Simulation summary

[r2SCAN with HSE06 band edges] Cs4Mg3H10 in Cmce, interstitial H: E(−1/+1) - E_VBM = 2.66 eV, E_CBM - E(−1/+1) = 1.61 eV
[r2SCAN meta-GGA] amorphous O0.6667Si0.3333, Ca_i, site-averaged (remark: the same calculation in HSE06 failed its lab check; a learned potential made the glass): E(+1/+2) - E_VBM = 4.42 eV, E(0/+1) - E_VBM = 3.75 eV, E(0/+2) - E_VBM = 4.09 eV
[HSE06 hybrid DFT] BeSnAsP in I212121, V_P: E(0/+1) - E_VBM = 0.56 eV, E_CBM - E(0/+1) = 0.82 eV, E(−1/0) - E_VBM = 0.87 eV, E_CBM - E(−1/0) = 0.51 eV
[r2SCAN with HSE06 band edges] Ba3P6O6N8 in P-3, N_O: E(0/+1) - E_VBM = 0.33 eV, E_CBM - E(0/+1) = 5.69 eV, E(−1/0) - E_VBM = 1.41 eV, E_CBM - E(−1/0) = 4.61 eV
[DD-RSH-CAM] Zn2GaPN4 in I-4, N vacancy (remark: further charges may be stable): E(+1/+3) - E_VBM = 0.96 eV, E_CBM - E(+1/+3) = 3.50 eV, E(0/+1) - E_VBM = 2.99 eV, E_CBM - E(0/+1) = 1.47 eV, E(−1/0) - E_VBM = 3.59 eV, E_CBM - E(−1/0) = 0.87 eV
[r2SCAN+rVV10 with HSE06 band edges] CuC2N3 in Cmcm, V_Cu: E(−1/0) - E_VBM = 1.39 eV, E_CBM - E(−1/0) = 2.01 eV
[r2SCAN meta-GGA] amorphous O0.6Ga0.4, Li_Ga, site-averaged (remark: the same calculation in HSE06 failed its lab check; a learned potential made the glass): E(−1/0) - E_VBM = 0.77 eV, E(−2/−1) - E_VBM = 0.61 eV, E(−2/0) - E_VBM = 0.69 eV
[r2SCAN with HSE06 band edges] ordered ZnSiAs0.5P1.5 in C2, O_As: E(−1/+1) - E_VBM = 1.47 eV, E_CBM - E(−1/+1) = 0.43 eV
[HSE06 hybrid DFT] m-HfO2, Mg_Hf-La_Hf associate (remark: the host may rearrange around La_Hf–Mg_Hf(0); the host may rearrange around La_Hf–Mg_Hf(-1)): E(−1/0) - E_VBM = 0.88 eV, E_CBM - E(−1/0) = 4.81 eV
[HSE06 hybrid DFT] ordered CuAlTe0.5Se1.5 in C2, F_Se, multiplicity 4, Wyckoff letter c, fractional position 0.25, 0.26, 0.75: E(−1/+1) - E_VBM = 1.48 eV, E_CBM - E(−1/+1) = 0.61 eV
[r2SCAN+rVV10 with HSE06 band edges] Ba2MgBiSb in Cmc21, V_Bi: E(+1/+2) - E_VBM = 0.27 eV, E_CBM - E(+1/+2) = 0.92 eV, E(0/+1) - E_VBM = 0.91 eV, E_CBM - E(0/+1) = 0.28 eV
[r2SCAN meta-GGA] C in Fd-3m, H_i-P_C associate (remark: P_C–H_i(+2) is lower with its parts further apart): E(+1/+2) - E_VBM = -0.04 eV
[DD-RSH-CAM] Sr9Cu2Zn4O14 in C2/m, Fe_Zn, Wyckoff position 4i (0.39, 0, 0.8): E(0/+1) - E_VBM = 3.53 eV, E_CBM - E(0/+1) = 1.26 eV
[DD-RSH-CAM] Ca4SiN4 in P21/c, Si_i: E(+3/+4) - E_VBM = 0.64 eV, E_CBM - E(+3/+4) = 2.29 eV, E(−1/+1) - E_VBM = 2.31 eV, E_CBM - E(−1/+1) = 0.62 eV, E(−2/−1) - E_VBM = 2.87 eV, E_CBM - E(−2/−1) = 0.06 eV
[PBE0] HfSiO4 in I41/amd, F on O's site next to Y on Hf's site: E(0/+1) - E_VBM = 0.39 eV
[HSE06 hybrid DFT] Ba2OTe in P4/nmm, N on Te's site: E(0/+1) - E_VBM = 1.15 eV, E_CBM - E(0/+1) = 1.45 eV, E(−1/0) - E_VBM = 2.02 eV, E_CBM - E(−1/0) = 0.59 eV
[HSE06 hybrid DFT] Zn3BeSe4 in P-43m, F on Se's site: E(−1/+1) - E_VBM = 2.00 eV, E_CBM - E(−1/+1) = 0.99 eV
[DD-RSH-CAM] double perovskite Sr2YSbO6, Zr_Y: E(−1/+1) - E_VBM = 5.97 eV, E_CBM - E(−1/+1) = 1.36 eV, E(−3/−1) - E_VBM = 6.18 eV, E_CBM - E(−3/−1) = 1.14 eV
[HSE06 hybrid DFT] Zn2SnO4 in Cmmm, interstitial H: E(0/+1) - E_VBM = 2.47 eV, E_CBM - E(0/+1) = 0.01 eV
[r2SCAN with HSE06 band edges] InS in Pnnm, F_S: E(−1/+1) - E_VBM = 1.72 eV, E_CBM - E(−1/+1) = 0.48 eV
[HSE06 hybrid DFT] alpha-quartz GeO2 in P3121, Y on Ge's site next to interstitial H (remark: the host may rearrange around Y_Ge–H_i(-2); at or just beyond a band edge in HSE06): E(−2/0) - E_VBM = 5.46 eV, E_CBM - E(−2/0) = 0.01 eV
[HSE06 hybrid DFT] Na3SiSe4 in P21/c, V_Si, 4e site (0.11, 0.22, 0.03): E(−1/0) - E_VBM = 2.09 eV, E_CBM - E(−1/0) = 0.64 eV
[HSE06 hybrid DFT] double perovskite Ba2MgWO6 in Fm-3m, W on Mg's site: E(+3/+4) - E_VBM = 3.40 eV, E_CBM - E(+3/+4) = 0.92 eV, E(+1/+3) - E_VBM = 3.55 eV, E_CBM - E(+1/+3) = 0.77 eV
[r2SCAN+rVV10 with HSE06 band edges] GaSe2 in P1, V_Ga, crystallographic site 1a located at 0, 0, 0 (remark: further charges may be stable): E(−2/−1) - E_VBM = 0.55 eV, E_CBM - E(−2/−1) = 1.05 eV, E(−3/−2) - E_VBM = 1.13 eV, E_CBM - E(−3/−2) = 0.48 eV